DFT results

At the a dielectric-dependent hybrid + spin-orbit coupling level, the interface of Ca0.5Pb0.5HfO3 with Sr0.5Pb0.5HfO3, coherently strained to (001)-oriented Sr0.5Pb0.5HfO3 (remark: this method failed a lab check: barrier for electrons) shows a CBO (Sr0.5Pb0.5HfO3 relative to Ca0.5Pb0.5HfO3) of -0.306 eV. At the r²SCAN level, orthorhombic Lu1 O3 Y1 (Pnma) (biaxially strained by -1.5% in the (100) plane) shows a direction-averaged hole mass mh (harmonic mean) of 1.024 m0, a strain energy of 5.938 meV atom⁻¹ and an average in-plane stress (σxx + σyy)/2 (tensile > 0) of -4.286 GPa. According to r2SCAN with HSE06 band edges, a hydrogen interstitial in chalcopyrite CdSiP2 (in the growth environment that most promotes this defect) has an energy of defect formation with the Fermi level at the gap centre of 1.48 eV. At the SevenNet-0 (machine-learned potential) level, GeSe2 (P41212) shows a volume per atom of 29 Å³ per atom. According to r²SCAN, cubic Au1 Ni4 S8 (F-43m) has a ΔHf of -0.3 eV/atom. According to r2SCAN+rVV10, a (010)-oriented triclinic Br3 H3 N1 Sc1 surface (P-1) (Br termination above Br) has an E_surf of 0.3 J m-2. According to r²SCAN, orthorhombic Ag1 Ba5 Sr2 (Pbam) has an interstitial electron count per f.u. of 0.10. At the rVV10 level, monoclinic CH4N2Te (P2_1/c) shows a volume per atom of 14 Å³ per atom. According to r2SCAN+rVV10, amorphous As5Se70Te25 (remark: a learned potential made the glass; this method failed its lab check; its conductivities tend to be low) has a thermal conductivity (Allen-Feldman, 100 K) of 0.120 W/(m·K), a thermal conductivity (Allen-Feldman, 150 K) of 0.124 W/(m·K), a thermal conductivity (Allen-Feldman, 200 K) of 0.126 W/(m·K), a thermal conductivity (Allen-Feldman, 250 K) of 0.126 W/(m·K), a thermal conductivity (Allen-Feldman, 400 K) of 0.127 W/(m·K) and a thermal conductivity (Allen-Feldman, 500 K) of 0.127 W/(m·K). According to r²SCAN, triclinic Ga1 Hf2 O4 (P1) has a volumetric mass density of 9.27 g/cm^3, a decomposition energy ΔEd (compound minus competing phases) of 89 meV atom⁻¹, a cohesive energy of 7.02 eV/atom and a Fermi-level density of states of 0.04 per eV per atom. At the r2SCAN+rVV10 level, orthorhombic Nb1 O4 Sn1 (Cmmm) shows a magnetic moment of 0.0 Bohr magnetons per atom. According to r²SCAN, tetragonal Au1 Ba1 Sn3 (I4mm) has a D(E) averaged from about 0.2 eV below to about 0.2 eV above EF of 0.243 states/eV per atom. According to RPA+ on HSE06's orbitals, Sn migration by the vacancy mechanism in ZrO2 (monoclinic, on Zr's site, paired with a vacancy of Zr, charge -4) (remark: this method missed its lab check) has a ΔEm ([0 0 1] direction) of 2.36 eV. According to GGA-PBEsol, monoclinic As1 B3 P1 Sb1 (Cm) (+0.8% strain applied along the [100] axis) has a volume per atom of 14 Å³ per atom. At the HSE level, a (0001)-oriented paraelectric BaAl2O4 surface (Al termination above 3 O, from the bulk band edges) shows a surface electron affinity χ of 1.5 eV. At the r²SCAN level, weberite-type La3NbO7 (Pnma) (remark: without LO-TO splitting) shows a highest-frequency Γ mode without LO–TO splitting of 821 cm-1. According to PET-MAD-S 1.6 (machine-learned potential), rhombohedral Al4 P3 Sb1 (R3m) (+1.2% strain applied along the [0001] axis) has a mean phonon thermal conductivity κph at a temperature of 300 K of 30.95 W/(m·K), a lattice thermal conductivity perpendicular to the c axis at room temperature of 40.48 W/(m·K) and a lattice thermal conductivity (κxx + κyy + κzz)/3 at room temperature with one isotope per element of 31.20 W/(m·K). According to r²SCAN, tetragonal Al2 Co1 Mn1 (I4/mmm) (remark: the magnetic order is undecided) has a largest atomic magnetic moment of 3.12 μ_B, a magnetization of 0.00 T, a magnitude of the spin polarisation P at the Fermi energy of 0.00 % and a ferromagnetic stabilization energy relative to the lowest competing magnetic order of -46 meV per magnetic atom. At the HSE06 on a learned potential's paths level, N migration by the vacancy mechanism in AlN (F-43m) (charge: -3, path: the easiest) shows an Em of 3.05 eV. According to r²SCAN, orthorhombic F2 Se3 Sn1 Sr2 (Pnma) has a pressure derivative of the band gap of 9.2 meV/GPa, a computed volume deformation potential of the band gap aV of -0.43 eV, a computed rate of change of the minimum vertical gap with the natural logarithm of volume of -0.43 eV and a B of 46.3 GPa. At the the study of adsorption in HSE06 (starting from r2SCAN's structures) level, the (110) surface of Sc3Ni6Ge2 (Im-3m) shows a H adsorption energy (HSE06) of -1.36 eV. According to r2SCAN+rVV10, Tl2S (P-3m1) has a computed bandgap energy of 0.0 eV. In the lab, Tl2S (R-3) shows a band gap of 1.2 eV. At the r2SCAN with HSE06 band edges level, oxygen-site nitrogen in orthorhombic LaTaO4 (Wyckoff position 4a (0, 0.47, 0.39)) (remark: The perfect crystal gains by a distortion that a defect or a carrier set off in another calculation, so it is probably unstable at 0 K, and these numbers are for the undistorted form) shows a charge-state transition level (3+/2+) referenced to the VBM of 1.23 eV and a charge-state transition level (3+/2+) under the CBM of 3.68 eV. According to r2SCAN+rVV10 with HSE06 band edges, VRh3(110) (Pm-3m) on a HoNiSb(110) (F-43m) substrate (remark: this method failed a lab check: a barrier's change between two metals on one substrate; 4f levels left out) has an n-SBH of 0.31 eV and a p-SBH of 0.11 eV. According to HSE06 + spin-orbit coupling, electrons in monoclinic Ba2 Cu5 S6 Y1 (C2/m) has a maximum power factor divided by relaxation time at 900 K with a Seebeck coefficient magnitude of at least 100 μV/K of 22 ×10¹⁰ W/(m K² s). According to r²SCAN, triclinic As1 O7 P2 (P1) has a Fröhlich polaron coupling constant for holes of 7.49 and a mean longitudinal optical phonon energy of 68 meV. At the r2SCAN+rVV10 level, monoclinic Cs2 Ge1 O2 S1 (C2/m) shows a shortest Ge–O distance of 1.71 angstrom, a shortest Ge–S distance of 2.16 angstrom and a shortest Cs–O distance of 2.95 angstrom. At the r²SCAN level, tetragonal Cu1 Ti3 (P4/mmm) shows a hyperbolic window width of 0.00 eV and a mean imaginary part of the interband dielectric function from 800 to 2500 nm of 49. According to r²SCAN, La2Co4SiGeN2 (Amm2) (spins ferromagnetic) has a magnetic moment of 0.5 Bohr magnetons per atom. At the r²SCAN level, monoclinic Co1 P1 Ta2 (P2_1/m) shows a plasma frequency of 3.12 eV, a root-mean-square Fermi velocity of 3.43 ×10⁵ m/s, a figure of merit ρ0λ of 18.6 ×10⁻¹⁶ Ω m², a minimum plasma frequency of 2.53 eV, a ħω_p (max) of 3.94 eV and a ρλ product along the best axis of 11.8 ×10⁻¹⁶ Ω m². At the r²SCAN level, Hf3Ru (Immm) shows a Hf 5d electron count per atom (filled states) of 3.0, a mean energy of the filled hafnium 5d states measured from the Fermi level of -2.12 eV, a Ru 4d electron count per atom (filled states) of 7.3 and a mean energy of the filled ruthenium 4d states measured from the Fermi level of -2.81 eV. At the PET-OMat-S (machine-learned potential) level, orthorhombic Co1 Fe3 Ni8 (Cmmm) (biaxially strained by +1.5% in the (001) plane) shows a volume per atom of 11 Å³ per atom.